We ran r²SCAN on Co6FeNi2Y3 (space group No. 166) and found that its states at the Fermi level is 0.79 per eV per atom. When MgNi14Ir (space group Amm2) is calculated with r²SCAN, the states at the Fermi level is 1.11 per eV per atom. When Tm6Zn23 (space group No. 225) is calculated with r²SCAN, the states at the Fermi level is 0.29 per eV per atom. When Se6TaTl5 (space group No. 12) is calculated with r2SCAN+rVV10, the states at the Fermi level is 0.25 per eV per atom.